We ran r2SCAN+rVV10 with HSE06 band edges on the S self-interstitial in Cd2SeS in P-4m2 (in the growth that favours it most) and found that its formation energy at the VBM for charge state +2 is 0.99 eV, its formation energy at the VBM for charge state +1 is 0.96 eV, its formation energy at the VBM for charge state 0 is 1.44 eV, its formation energy at the VBM for charge state -1 is 4.11 eV and its formation energy at the VBM for charge state -2 is 5.93 eV.

When an As-on-In antisite defect in WZ InAs (in the growth that favours it most) is calculated with r2SCAN+rVV10 with HSE06 band edges (remark: further charges may be stable), the formation energy at the VBM for charge state +2 is 0.82 eV and the formation energy at the VBM for charge state +1 is 0.95 eV.

We ran r2SCAN with HSE06 band edges on O vacancy in SrBi6O4(PO4)4 in P-1 (site 2i at 0.32 0.91 0.9, in the growth that favours it most) (remark: further charges may be stable) and found that its formation energy at the VBM for charge state +2 is -3.87 eV, its formation energy at the VBM for charge state +1 is -1.13 eV and its formation energy at the VBM for charge state 0 is 1.44 eV.

We ran r2SCAN with HSE06 band edges on a vacancy on the Ta sublattice in Ba2LaTaO6 in C2/m (in the growth that favours it most) (remark: further charges may be stable) and found that its formation energy at the VBM for charge state -4 is 14.25 eV and its formation energy at the VBM for charge state -5 is 16.59 eV.

We ran r2SCAN with HSE06 band edges on substitutional As on the Si site in FeSi-type RuSi (in the growth that favours it most) (remark: further charges may be stable) and found that its formation energy at the VBM for charge state +1 is 0.33 eV.

When a Hg-on-S antisite defect in MgHg3S4 in P-43m (in the growth that favours it most) is calculated with r2SCAN+rVV10 with HSE06 band edges, the formation energy at the VBM for charge state +2 is -0.79 eV, the formation energy at the VBM for charge state +1 is 0.56 eV and the formation energy at the VBM for charge state 0 is 1.92 eV.

We ran r2SCAN with HSE06 band edges on a N-on-Zn antisite defect in orthorhombic ZnGeN2 (in equilibrium with the phases into which the crystal would decompose) and found that its formation energy at the VBM for charge state +3 is 5.04 eV, its formation energy at the VBM for charge state +2 is 5.32 eV, its formation energy at the VBM for charge state +1 is 6.12 eV, its formation energy at the VBM for charge state 0 is 7.79 eV, its formation energy at the VBM for charge state -2 is 12.57 eV and its formation energy at the VBM for charge state -3 is 16.63 eV.

We ran r2SCAN+rVV10 with HSE06 band edges on substitutional Mg on the Cu site in sulvanite Cu3NbTe4 in P-43m (in the growth that favours it most) (remark: further charges may be stable) and found that its formation energy at the VBM for charge state +1 is 0.39 eV and its formation energy at the VBM for charge state 0 is 1.41 eV.

When interstitial H in CaMg3GeN4 in Cm (in equilibrium with the phases into which the crystal would decompose) is calculated with r2SCAN with HSE06 band edges (remark: further charges may be stable), the formation energy at the VBM for charge state +1 is -0.36 eV and the formation energy at the VBM for charge state -1 is 3.71 eV.

When N on S's site in CsDyS4 in P4/nbm (in the growth that favours it most) is calculated with r2SCAN+rVV10 with HSE06 band edges (remark: further charges may be stable), the formation energy at the VBM for charge state +1 is 3.73 eV, the formation energy at the VBM for charge state 0 is 3.27 eV and the formation energy at the VBM for charge state -1 is 3.96 eV.

When a vacancy on the K sublattice in KNdS2 in R-3m (in the growth that favours it most) is calculated with r2SCAN+rVV10 with HSE06 band edges (remark: further charges may be stable), the formation energy at the VBM for charge state +1 is 1.44 eV and the formation energy at the VBM for charge state -1 is 2.26 eV.

When a Ca-on-Ag antisite defect in Ca2AgBiS4 in Fmm2 (in the growth that favours it most) is calculated with r2SCAN with HSE06 band edges, the formation energy at the VBM for charge state +1 is -0.74 eV and the formation energy at the VBM for charge state 0 is 0.56 eV.

When a vacancy on the H sublattice in Rb2ZnH4 in Pnma (site 4c at 0.46 0.25 0.59, in equilibrium with the phases into which the crystal would decompose) is calculated with r2SCAN with HSE06 band edges, the formation energy at the VBM for charge state +1 is -2.19 eV, the formation energy at the VBM for charge state 0 is 0.76 eV and the formation energy at the VBM for charge state -1 is 4.92 eV.

When substitutional N on the S site in SnS2 in R-3m (site 6c at 0 0 0.14, in the growth that favours it most) is calculated with r2SCAN+rVV10 with HSE06 band edges, the formation energy at the VBM for charge state +2 is 2.21 eV, the formation energy at the VBM for charge state +1 is 2.48 eV, the formation energy at the VBM for charge state 0 is 3.20 eV and the formation energy at the VBM for charge state -1 is 4.54 eV.

We ran r2SCAN with HSE06 band edges on interstitial Sb in AgSbF6 in Ia-3 (in the growth that favours it most) (remark: further charges may be stable) and found that its formation energy at the VBM for charge state +3 is -2.48 eV and its formation energy at the VBM for charge state +1 is -0.85 eV.

When a vacancy on the Zn sublattice in BeZnSi2P4 in I-4 (in the growth that favours it most) is calculated with r2SCAN with HSE06 band edges (remark: further charges may be stable), the formation energy at the VBM for charge state +2 is 1.94 eV, the formation energy at the VBM for charge state +1 is 2.70 eV, the formation energy at the VBM for charge state 0 is 2.91 eV and the formation energy at the VBM for charge state -2 is 4.13 eV.

When N on O's site in BaMg3(CO3)4 in R32 (site 9e at 0.59 0 0.5, in the growth that favours it most) is calculated with r2SCAN with HSE06 band edges, the formation energy at the VBM for charge state +1 is 2.65 eV, the formation energy at the VBM for charge state 0 is 2.83 eV and the formation energy at the VBM for charge state -1 is 5.43 eV.

When O vacancy in K7BaY2B15O30 in R32 (site 18f at 0.01 0.82 0.08, in the growth that favours it most) is calculated with r2SCAN with HSE06 band edges (remark: further charges may be stable), the formation energy at the VBM for charge state +2 is -4.63 eV, the formation energy at the VBM for charge state +1 is -1.32 eV and the formation energy at the VBM for charge state 0 is 1.34 eV.

We ran r2SCAN with HSE06 band edges on substitutional Sr on the Ag site in Ba4AgAuO6 in Cmcm (in the growth that favours it most) and found that its formation energy at the VBM for charge state +1 is 0.24 eV and its formation energy at the VBM for charge state -1 is 4.58 eV.

When substitutional F on the S site in CuAu-ordered CuAlS2 (in the growth that favours it most) is calculated with r2SCAN with HSE06 band edges, the formation energy at the VBM for charge state +1 is 0.83 eV, the formation energy at the VBM for charge state -1 is 4.25 eV, the formation energy at the VBM for charge state -2 is 7.50 eV and the formation energy at the VBM for charge state -3 is 10.71 eV.

When substitutional As on the Ge site in Ge2TeSe in Pm (site 1b at 0.46 0.5 0.47, in the growth that favours it most) is calculated with r2SCAN+rVV10 with HSE06 band edges (remark: further charges may be stable), the formation energy at the VBM for charge state +1 is 0.64 eV and the formation energy at the VBM for charge state -1 is 0.98 eV.

We ran r2SCAN with HSE06 band edges on Dy vacancy in Dy3CuGeSe7 in P63 (in the growth that favours it most) (remark: further charges may be stable) and found that its formation energy at the VBM for charge state +3 is 2.84 eV, its formation energy at the VBM for charge state +1 is 2.42 eV, its formation energy at the VBM for charge state -1 is 3.55 eV, its formation energy at the VBM for charge state -2 is 3.65 eV and its formation energy at the VBM for charge state -3 is 4.67 eV.

We ran r2SCAN with HSE06 band edges on a vacancy on the O sublattice in ScInO3 in R-3 (in the growth that favours it most) (remark: further charges may be stable) and found that its formation energy at the VBM for charge state +2 is -3.63 eV, its formation energy at the VBM for charge state +1 is -0.91 eV and its formation energy at the VBM for charge state 0 is 1.91 eV.

When substitutional F on the O site in AgAlGe2O6 in C2/c (site 8f at 0.12 0.11 0.69, in equilibrium with the phases into which the crystal would decompose) is calculated with r2SCAN with HSE06 band edges, the formation energy at the VBM for charge state +1 is 0.28 eV and the formation energy at the VBM for charge state -1 is 4.91 eV.